We ran r2SCAN+U on CuSbF7 in Imma and found that its EFG V_zz (Cu) is 24.7 ×10²¹ V/m², its η_Q(Cu) is 0.01, its Cu quadrupolar coupling magnitude is 131 MHz, its Cu NQR frequency ν_NQR (highest line) is 65.7 MHz, its EFG V_zz (Sb) is -12.6 ×10²¹ V/m² and its η_Q(Sb) is 0.27.
When RbAu3Ga2 in Pnma is calculated with r²SCAN, the EFG V_zz (Rb) is -4.03 ×10²¹ V/m², the η_Q(Rb) is 0.03, the Rb quadrupolar coupling magnitude is 13.0 MHz, the Rb NQR frequency ν_NQR (highest line) is 6.50 MHz, the EFG V_zz (Ga) is -3.20 ×10²¹ V/m² and the η_Q(Ga) is 0.67.
When La2Sc3In4 in P21/c is calculated with r²SCAN, the EFG V_zz (La) is 6.19 ×10²¹ V/m², the η_Q(La) is 0.17, the La quadrupolar coupling magnitude is 30.8 MHz and the La NQR frequency ν_NQR (highest line) is 6.59 MHz.
When LiCdZnF6 in P42nm is calculated with r²SCAN, the EFG V_zz (Li) is -0.07 ×10²¹ V/m², the η_Q(Li) is 0.09, the Li quadrupolar coupling magnitude is 0.072 MHz, the Li NQR frequency ν_NQR (highest line) is 0.036 MHz, the EFG V_zz (Cd) is 2.68 ×10²¹ V/m² and the η_Q(Cd) is 0.80.
We ran r²SCAN on Mg3In4Sn in C2/m and found that its EFG V_zz (Sn) is -9.23 ×10²¹ V/m² and its η_Q(Sn) is 0.07.
When Ag4ZnAl7 in P-3m1 is calculated with r²SCAN, the EFG V_zz (Zn) is -4.87 ×10²¹ V/m², the η_Q(Zn) is 0.00, the Zn quadrupolar coupling magnitude is 14.4 MHz and the Zn NQR frequency ν_NQR (highest line) is 4.31 MHz.
We ran r2SCAN+rVV10 on C2H16N2Na4O16P4Zn in P-1 and found that its EFG V_zz (Zn) is 2.84 ×10²¹ V/m², its η_Q(Zn) is 0.43, its Zn quadrupolar coupling magnitude is 8.37 MHz, its Zn NQR frequency ν_NQR (highest line) is 2.43 MHz, its EFG V_zz (C) is 3.43 ×10²¹ V/m² and its η_Q(C) is 0.10.
We ran r²SCAN on LaPd8Bi2 in Immm and found that its EFG V_zz (La) is -3.77 ×10²¹ V/m², its η_Q(La) is 0.89, its La quadrupolar coupling magnitude is 18.8 MHz, its La NQR frequency ν_NQR (highest line) is 3.68 MHz, its EFG V_zz (Bi) is 20.9 ×10²¹ V/m² and its η_Q(Bi) is 0.36.
When La2Al2Se in R-3m is calculated with r2SCAN+rVV10, the EFG V_zz (La) is 1.87 ×10²¹ V/m², the η_Q(La) is 0.00, the La quadrupolar coupling magnitude is 9.29 MHz, the La NQR frequency ν_NQR (highest line) is 1.99 MHz, the EFG V_zz (Al) is 0.23 ×10²¹ V/m² and the η_Q(Al) is 0.00.
When Ca3Ga2Ge4 in C2/m is calculated with r²SCAN, the EFG V_zz (Ga) is 5.79 ×10²¹ V/m², the η_Q(Ga) is 0.74, the Ga quadrupolar coupling magnitude is 23.9 MHz and the Ga NQR frequency ν_NQR (highest line) is 13.0 MHz.
We ran r²SCAN on La2Zn3In2 in C2/m and found that its EFG V_zz (La) is 3.82 ×10²¹ V/m², its η_Q(La) is 0.68, its La quadrupolar coupling magnitude is 19.0 MHz, its La NQR frequency ν_NQR (highest line) is 3.88 MHz, its EFG V_zz (In) is -14.6 ×10²¹ V/m² and its η_Q(In) is 0.52.
When LaHf5 in P-62m is calculated with r²SCAN, the EFG V_zz (La) is -1.51 ×10²¹ V/m², the η_Q(La) is 0.00, the La quadrupolar coupling magnitude is 7.52 MHz and the La NQR frequency ν_NQR (highest line) is 1.61 MHz.
When Pt6Zn3Ga in P21/m is calculated with r²SCAN, the EFG V_zz (Ga) is -4.31 ×10²¹ V/m², the η_Q(Ga) is 0.76, the Ga quadrupolar coupling magnitude is 17.8 MHz and the Ga NQR frequency ν_NQR (highest line) is 9.73 MHz.
When Mg2Pd2Pt4B in I4/mmm is calculated with r²SCAN, the EFG V_zz (Mg) is -0.27 ×10²¹ V/m², the η_Q(Mg) is 0.00, the Mg quadrupolar coupling magnitude is 1.28 MHz, the Mg NQR frequency ν_NQR (highest line) is 0.384 MHz and the η_Q(Pd) is 0.00.
When HfRhPtAl in I-4m2 is calculated with r²SCAN, the EFG V_zz (Al) is 0.66 ×10²¹ V/m², the η_Q(Al) is 0.00, the Al quadrupolar coupling magnitude is 2.36 MHz and the Al NQR frequency ν_NQR (highest line) is 0.707 MHz.
When Na3LaSc2Se6 in C2/m is calculated with r2SCAN+rVV10, the EFG V_zz (La) is 4.75 ×10²¹ V/m², the η_Q(La) is 0.12, the La quadrupolar coupling magnitude is 23.7 MHz, the La NQR frequency ν_NQR (highest line) is 5.07 MHz, the EFG V_zz (Sc) is -0.081 ×10²¹ V/m² and the η_Q(Sc) is 0.08.